Calculated properties

Compound	Space group	Case	Functional	Electronic heat capacity coefficient γ [mJ/(mol K²)]
L10 TiIr	-	-2.4% axial strain in the [001] direction	PBEsol+DMFT	5.810
Ti2CSn	No. 40	-	PBEsol+DMFT	9.432
Ni5GeAs2	-	thin (001)-oriented layer, roughly 11 angstroms thick, using the ordered phase's crystallographic axes, outermost arsenic atoms replaced by phosphorus	PBEsol+DMFT	10.848
Fe2NiRhGe8	Immm	-	PBEsol+DMFT	37.28